| formula | space group | case | experiment | functional | remark | result |
|---|---|---|---|---|---|---|
| TlBiMo2O8 | Pccm | - | - | an optimally tuned hybrid (PBE-based) | - | tuned percentage of short-range HF exchange 19.9 %; spread of the Wannier function used for tuning 1.20 Å² |
| germanium monophosphide | - | nanosheet, biaxially strained in plane by +1% | - | r2SCAN | - | valence band maximum below the vacuum level 5.9 eV |
| Cr2MnO8Zn2 | P21/c, #14 | - | - | r2SCAN | - | magnetization M 0.5 μB per atom |
| B2OsPrRe | Fdd2, #43 | - | - | r2SCAN | - | volume per atom 15 A^3/atom |
| AgSTl | Pnma, #62 | - | - | optB86b-vdW | - | volume per atom 24 A^3/atom |
| As6Ca4Pd7 | Im-3m, #229 | - | - | r2SCAN | - | magnetization M 0.0 μB per atom |
| AgB2Li2 | R-3m, #166 | - | - | PBEsol with the coupling to phonons | - | electronic heat capacity coefficient γel 3.15 mJ/(mol K²) |
| C2Si2Y3 | Cmmm, #65 | - | - | PBE | - | ρ 4.39 g/cm³; energy relative to the most stable decomposition products 69 meV per atom; cohesion energy 5.88 eV per atom; electronic DOS g(EF) 0.49 per eV per atom |
| Ag2KNbS4 | Pma2, #28 | - | - | r²SCAN+rVV10 | - | ρ 3.50 g/cm³; energy relative to the most stable decomposition products 32 meV per atom; cohesion energy 4.12 eV per atom |
| Ge3C5 | Cm | - | - | PBEsol | doubtful: it includes the strain energy of another functional's geometry | ΔEf 1.0 eV per atom |
| Cs2F4Sn | Cmcm, #63 | - | - | r2SCAN | - | magnetization M 0.0 μB per atom |
| AlCrVO7 | P1 | - | - | r2SCAN | - | ρ 3.23 g/cm³; energy relative to the most stable decomposition products 16 meV per atom; cohesion energy 5.53 eV per atom |
| Cs2Re2S5 | R-3c, #167 | - | - | HSE06 | - | calculated min. direct gap 1.79 eV |
| SnSe with Na impurities at 10^18.68 cm⁻³, grown at 340 °C under conditions corresponding to 1 on a scale from anion-poor (0) to anion-rich (1) | - | - | - | HSE (33% exact exchange) defect energies in mass action | in holes, at the solubility limit | log10 doping limit (cm⁻³) 18.98 |
| AlInN2 | R3m, #160 | - | - | PET-OMat-S+D3(BJ) (machine-learned potential) | - | orientation-averaged phonon thermal conductivity at 300 K 86.29 W/m·K; lattice contribution to the thermal conductivity normal to the c axis at 300 K 95.31 W/m·K; lattice contribution to the c-axis thermal conductivity at 300 K 68.25 W/m·K; average lattice thermal conductivity of the isotopically pure crystal at 300 K 87.41 W/m·K |
| La3LuO | Pm-3m, #221 | - | - | r2SCAN | - | magnetization M 0.0 μB per atom |
| C6Ta5Zr | P-3m1, #164 | neutral tantalum monovacancy (site 1 of 3), 36-atom supercell, referenced to the pure elements | - | PBE | - | energy of formation 4.0 eV |
| La3Ni4Ga2 | C2/m | - | - | r2SCAN | - | calculated E_gap 0.0 eV |
| Mn5PtGa2O12 | C2/m | - | - | PBEsol | - | ρ 6.89 g/cm³; electronic DOS g(EF) 0.27 per eV per atom |
| GaSb with Si impurities at 10^18.1 cm⁻³, grown at 520 °C under conditions corresponding to 0.5 on a scale from anion-poor (0) to anion-rich (1) | - | - | - | HSE (33% exact exchange) with PBEsol spin-orbit shift | - | acceptor level measured from the valence-band edge 0.0103 eV |
| Dion–Jacobson layered perovskite rubidium calcium tantalate | - | - | - | HSE06 | - | magnetization M 0.0 μB per atom |
| B3 zinc monoxide | - | +1% isotropic strain within the (001) plane | unstrained ZnO (zinc blende, F-43m): band gap = 3.27 eV | PBE0@PBE | - | calculated lowest direct bandgap 3.124 eV |
| FNO3Pb | Amm2, #38 | - | - | r²SCAN+rVV10 | - | volume per atom 14 A^3/atom |
| O4SiSn | Cmmm, #65 | - | - | GW (G0W0@LDA) | - | calculated lowest direct bandgap 4.301 eV |